Calculated properties

When BaCo4B4 (space group P42/n) is calculated with r2SCAN meta-GGA, the plasma frequency is 2.25 eV, the rms Fermi velocity is 2.48 ×10⁵ m/s, the resistivity times mean free path is 26.4 ×10⁻¹⁶ Ω m², the lowest plasma frequency is 2.07 eV, the highest plasma frequency is 2.58 eV and the resistivity times mean free path along best axis is 18.9 ×10⁻¹⁶ Ω m².
When YVB4 (space group Pbam) is calculated with r2SCAN meta-GGA, the plasma frequency is 1.82 eV, the rms Fermi velocity is 2.76 ×10⁵ m/s, the resistivity times mean free path is 44.1 ×10⁻¹⁶ Ω m², the lowest plasma frequency is 1.41 eV, the highest plasma frequency is 2.24 eV and the resistivity times mean free path along best axis is 32.8 ×10⁻¹⁶ Ω m².